According to hybrid DFT (HSE06), Sr2CdO3 (Cmcm) has a unit-cell volume of 442.3 Å³ and a number of atoms in the cell of 24. At the r2SCAN+rVV10 level, La3LiSe4 (Cmmm) shows a unit-cell volume of 433.6 Å³, a number of atoms in the cell of 16 and a volume per atom of 27.10 Å³. According to DFT (PBE), NaLiSn4O6 (P-3m1) has a unit-cell volume (12 atoms) of 191.4 Å³. At the DFT (PBE) level, AlNbTe2 (P-3m1) shows a unit-cell volume (4 atoms) of 96.34 Å³. At the r2SCAN+U+rVV10 level, Fe4As2O9 (P321) shows a unit-cell volume of 184.9 Å³ and a number of atoms in the cell of 15. At the hybrid DFT (HSE06) level, F8InNa5 (C2/m) shows a unit-cell volume of 422.5 Å³ and a number of formula units Z of 2. According to DFT-LDA, Ga4SSe2Te (Pm) has a unit-cell volume of 194.8 Å³ and a number of formula units Z of 1. At the r2SCAN+rVV10 level, Ta2V2CrRh (Pm) shows a unit-cell volume (6 atoms) of 86.99 Å³ and a volume per atom of 14.50 Å³. According to r2SCAN+rVV10, SrGa2As2 (P2/m) has a unit-cell volume (Z = 4) of 481.0 Å³. According to DFT (r2SCAN), AlLa3O6 (Pm) has a unit-cell volume of 146.8 Å³ and a number of atoms in the cell of 10. According to DFT (r2SCAN), BPd2RhSr (P4/mmm) has a unit-cell volume of 79.85 Å³, a number of atoms in the cell of 5 and a volume per atom of 15.97 Å³. According to RPBE, antifluorite K2O has a unit-cell volume (12 atoms) of 293.4 Å³ and a volume per atom of 24.45 Å³.